First-principles data

Crystal, Space group, System, Theory, Remark, Result
alpha-quartz SiO₂, -, V_O–V_Si pair, DFT (r2SCAN), a lower state of v_O–v_Si(+2) may be missing; v_O–v_Si(+2) may not be converged, binding energy (positive if they attract) (v_O(+2) + v_Si(0) → v_O–v_Si(+2)) 3.62 eV
orthorhombic rubidium thallium iodide (RbTl₄I₅), No. 71, -, r²SCAN+rVV10, -, theoretical band gap 2.7 eV
monoclinic Ca-Pt-Ga compound Ca₃Pt₃Ga₈, No. 12, -, DFT (r2SCAN), -, colour CIELAB (L*) 82; colour CIELAB (a*) -2; colour CIELAB (b*) 4; colour CIELAB (C*) 5
orthorhombic Ir-Al compound IrAl₃, No. 63, -, PET-OMAD-S (machine-learned potential), -, volume 15 Å³/atom